We ran PBE on tetragonal HfTaNbC3 (I4mm) and found that its conventional cell volume (Z = 2) is 139.6 Å³.
We ran PBE on KFeS2 (I-42d) and found that its unit cell volume (Z = 4) is 411.7 Å³.
When Ba2V4Te3O18 (C2/c) is calculated with revPBE+D3, the unit-cell volume (108 atoms) is 1625 Å³.
When ScLuF6 (P2/m) is calculated with PBE, the unit cell volume is 107.3 Å³, the number of atoms in the cell is 8 and the volume per atom is 13.41 Å³.